compound	space group	case	method	work function [eV]
orthorhombic YPd3Au4	#71	(100) facet, d_slab = 7.9 Å	r²SCAN+SOC	4.5